At the r²SCAN level, tetragonal TaNb2Si2 in No. 127 shows an unscreened free-electron (Drude) plasma energy of 4.12 eV, a lowest bare plasma energy over all polarisations of 3.24 eV, a lowest bulk plasmon energy of 20.71 eV, a total solar absorptance of an opaque surface of 43 %, a visible transmittance T_vis at a film thickness of 10 nm of 23 % and a width of the hyperbolic frequency range of 0.00 eV.
According to r²SCAN, L21 ScNi2Sn has an unscreened free-electron (Drude) plasma energy of 4.01 eV, a lowest bulk plasmon energy of 14.53 eV, a plasmonic quality factor −ε_1/ε_2 at 633 nm of 0.22, a total solar absorptance of an opaque surface of 48 %, a visible transmittance T_vis at a film thickness of 10 nm of 38 % and a mean interband ε″ (800–2500 nm) of 25.
At the r²SCAN level, tetragonal Y2RhIn in No. 123 shows an unscreened free-electron (Drude) plasma energy of 4.22 eV, a lowest bare plasma energy over all polarisations of 2.84 eV, a lowest bulk plasmon energy of 12.30 eV, a total solar absorptance of an opaque surface of 44 %, a visible transmittance T_vis at a film thickness of 10 nm of 31 % and a width of the hyperbolic frequency range of 0.00 eV.
At the r²SCAN level, orthorhombic Ca5LaZn6 in No. 65 shows an unscreened free-electron (Drude) plasma energy of 3.88 eV, a lowest bare plasma energy over all polarisations of 3.77 eV, a lowest bulk plasmon energy of 11.55 eV, a plasmonic quality factor −ε_1/ε_2 at 633 nm of 0.46, a total solar absorptance of an opaque surface of 33 % and a visible transmittance T_vis at a film thickness of 10 nm of 35 %.
At the r²SCAN level, tetragonal CaNi4Sn2 in No. 140 shows an unscreened free-electron (Drude) plasma energy of 3.52 eV, a lowest bare plasma energy over all polarisations of 3.03 eV, a lowest bulk plasmon energy of 14.11 eV, a plasmonic quality factor −ε_1/ε_2 at 633 nm of 0.16, a total solar absorptance of an opaque surface of 45 % and a visible transmittance T_vis at a film thickness of 10 nm of 42 %.
At the r²SCAN level, hexagonal Mg2PtGa3 in No. 194 shows an unscreened free-electron (Drude) plasma energy of 5.40 eV, a lowest bulk plasmon energy of 15.29 eV, a plasmonic quality factor −ε_1/ε_2 at 633 nm of 0.06, a total solar absorptance of an opaque surface of 36 %, a visible transmittance T_vis at a film thickness of 10 nm of 13 % and a width of the hyperbolic frequency range of 0.00 eV.
At the r²SCAN level, LaPd3Ga in Imma shows an unscreened free-electron (Drude) plasma energy of 3.65 eV, a lowest bare plasma energy over all polarisations of 2.95 eV, a lowest bulk plasmon energy of 10.19 eV, a plasmonic quality factor −ε_1/ε_2 at 633 nm of 0.07, a total solar absorptance of an opaque surface of 41 % and a visible transmittance T_vis at a film thickness of 10 nm of 26 %.
According to r²SCAN, orthorhombic IrGa2 in No. 62 has an unscreened free-electron (Drude) plasma energy of 4.67 eV, a lowest bare plasma energy over all polarisations of 3.16 eV, a lowest bulk plasmon energy of 17.71 eV, a total solar absorptance of an opaque surface of 52 %, a visible transmittance T_vis at a film thickness of 10 nm of 27 % and a width of the hyperbolic frequency range of 0.28 eV.
At the r²SCAN level, rhombohedral YPd3Au3 in No. 148 shows an unscreened free-electron (Drude) plasma energy of 3.51 eV, a plasmonic quality factor −ε_1/ε_2 at 633 nm of 0.17, a total solar absorptance of an opaque surface of 40 %, a visible transmittance T_vis at a film thickness of 10 nm of 26 %, a width of the hyperbolic frequency range of 0.00 eV and a mean interband ε″ (800–2500 nm) of 38.
According to r²SCAN, tetragonal Zr2MoGa in No. 123 has an unscreened free-electron (Drude) plasma energy of 4.14 eV, a lowest bare plasma energy over all polarisations of 3.31 eV, a lowest bulk plasmon energy of 18.05 eV, a total solar absorptance of an opaque surface of 44 %, a visible transmittance T_vis at a film thickness of 10 nm of 17 % and a width of the hyperbolic frequency range of 0.00 eV.
At the r²SCAN level, tetragonal NbMn2Ga5 in No. 139 shows an unscreened free-electron (Drude) plasma energy of 3.52 eV, a lowest bare plasma energy over all polarisations of 3.10 eV, a lowest bulk plasmon energy of 15.69 eV, a total solar absorptance of an opaque surface of 45 %, a visible transmittance T_vis at a film thickness of 10 nm of 19 % and a width of the hyperbolic frequency range of 0.00 eV.
According to r²SCAN, orthorhombic CeMnSi2 in No. 63 has an unscreened free-electron (Drude) plasma energy of 1.68 eV, a lowest bare plasma energy over all polarisations of 1.37 eV, a lowest bulk plasmon energy of 15.80 eV, a total solar absorptance of an opaque surface of 47 %, a visible transmittance T_vis at a film thickness of 10 nm of 24 % and a width of the hyperbolic frequency range of 0.00 eV.